DFT (r2SCAN) predicts that Mg3Ag3Zn2Ga in P-62m has an elastic constant (C11) of 127 GPa, an elastic constant (C12) of 55.5 GPa, an elastic constant (C13) of 42.6 GPa, an elastic constant (C33) of 124 GPa and an elastic constant (C44) of 24.2 GPa.